{"compound": "Cs5 Cu1 Sb2", "space_group": "R-3m", "method": "r²SCAN+rVV10", "conventional cell volume (hexagonal axes) [Å³]": 1033, "number of atoms in the cell": 24}
{"compound": "Al1 Fe1 O4", "space_group": "P2_1/c", "method": "DFT-PBEsol", "remark": "not the ground state", "volume of the unit cell (12 atoms) [Å³]": 107.4, "volume per atom [Å³]": 8.946}